First-principles data

Calculations on Sb2S3 (antimony trisulfide) (R-3c, rhombohedral) (at a pressure of 1 GPa) with DFT-HSE06 yield a calculated energy gap of 1.62 eV. Measurements on Sb2S3 (antimonite, Pnma) at ambient pressure find a band gap of 1.7 eV.
With DFT-r2SCAN, we obtain for La4CoNi2 (C2/m) a calculated energy gap of 0.00 eV.
With BEEF-vdW, we obtain for CaRhSi3 (I4mm) a calculated energy gap of 0.00 eV.
With DFT-HSE06, we obtain for Sc3TiO6 (P-1, triclinic) a calculated energy gap of 2.29 eV.
With DFT-r2SCAN, we obtain for LaNi3Ga (Imma) a calculated energy gap of 0.00 eV.
With mBJ, we obtain for CuInGeS4 (I-4) a calculated energy gap of 1.80 eV.
Calculations on CTe2 (P63/mmc) with rVV10 yield a calculated energy gap of 0.00 eV.
Calculations on HgGa4Sb4Se (R3m, rhombohedral) with GW (G₀W₀@HSE06) yield a calculated energy gap of 0.62 eV.
Calculations on Pt4Au (I4/m, tetragonal) with HISS (remark: doubtful: it relaxed to a cell whose proportions differ from the given one's by over 8%) yield a calculated energy gap of 0.00 eV.
Calculations on Ca2SiO4 (dicalcium silicate) (P212121, orthorhombic) with DFT-r2SCAN yield a calculated energy gap of 5.21 eV.
Calculations on Mg4Sn3 (Immm, orthorhombic) (at a pressure of 2 GPa) with DFT-r2SCAN yield a calculated energy gap of 0.00 eV.
With DFT-HSE06, we obtain for C6H4CsNO3 (P21/c, monoclinic) a calculated energy gap of 3.77 eV.